{"compound": "K₆Li₄O₅ (100)", "space_group": "P222₁, #17", "method": "HSE06, as a correction to r²SCAN", "remark": "the crystal distorts in a learned potential", "surface ionisation energy by HSE06 at the most stable face [eV]": 1.99, "surface electron affinity by HSE06 [eV]": -0.64}